First-principles data

Compound; Symmetry; Method; Maximum site-projected spin moment [μB]
monoclinic Ca5CrSe6; C2/m; r2SCAN; 3.815